Computed values

According to PBEsol+SOC, PuNaKCl6 (Cm, monoclinic) (remark: another spin order may be lower) has a total magnetic moment of 3.66 μB per formula unit.

According to r²SCAN, Nb2HfO5 (P-1, triclinic) has a total magnetic moment of 0.00 μB per formula unit.

At the PBEsol level, K2Tl10U3O15 (Cm) shows a total magnetic moment of 0.00 μB per formula unit.

At the r²SCAN level, BaSrSi2O6 (P21) shows a total magnetic moment of 0.00 μB per formula unit.

At the r²SCAN level, Mg5O3 (P-3m1, trigonal) shows a total magnetic moment of 0.00 μB per formula unit.

At the PBE level, K7Cs7As2Te4 (P3m1, trigonal) shows a total magnetic moment of 0.00 μB per formula unit.

At the HSE06 level, Sc2SeS2 (Immm) shows a total magnetic moment of 0.00 μB per formula unit.

At the rMS-RPBEl level, Cu4FeS4 (I-42m, tetragonal) shows a total magnetic moment of 4.00 μB per formula unit.

According to PBE, RuTiBa2O6 (Pmm2, orthorhombic) has a total magnetic moment of 0.00 μB per formula unit.

According to r²SCAN, CdRhMg (I4mm, tetragonal) has a total magnetic moment of 0.00 μB per formula unit.

According to r²SCAN, Rh2Ru (I4/mmm, tetragonal) has a total magnetic moment of 0.00 μB per formula unit.

According to r²SCAN+rVV10, EuBr3 (Cmcm, orthorhombic) (remark: the magnetic order is undecided) has a total magnetic moment of 6.03 μB per formula unit.

According to r²SCANh, ilmenite-type TiNiO3 (remark: other calculations of this phase find no net moment) has a total magnetic moment of 2.0 μB per formula unit.

At the r²SCAN level, Mg14NbGa (Amm2) shows a total magnetic moment of 0.00 μB per formula unit.

At the r²SCAN level, Ga9Ru3Zr2 (Cmcm, orthorhombic) shows a total magnetic moment of 0.00 μB per formula unit.

At the LDA level, YPd2Ga3 (P6/mmm) shows a total magnetic moment of 0.00 μB per formula unit.

According to r²SCAN, MoNb2Ba2KO9 (Cmcm, orthorhombic) has a total magnetic moment of 0.00 μB per formula unit.

At the r²SCAN+rVV10 level, MoPb3O6 (C2/c, monoclinic) shows a total magnetic moment of 0.00 μB per formula unit.

According to r²SCAN, AlLi3O3 (C2221, orthorhombic) has a total magnetic moment of 0.00 μB per formula unit.

According to r²SCAN+rVV10, Fe2Sr2O5 (Pbam, orthorhombic) has a total magnetic moment of 0.00 μB per formula unit.

According to r²SCAN+rVV10, In3HgLiSb4 (P-43m, cubic) has a total magnetic moment of 0.00 μB per formula unit.

According to r²SCAN, Ba5(BO3)3Br (C2221) has a total magnetic moment of 0.00 μB per formula unit.

According to r²SCAN, PbNi6O8 (I4/m, tetragonal) has a total magnetic moment of 0.00 μB per formula unit.

At the r²SCAN level, TaFeCa2O6 (P21/m, monoclinic) shows a total magnetic moment of 0.00 μB per formula unit.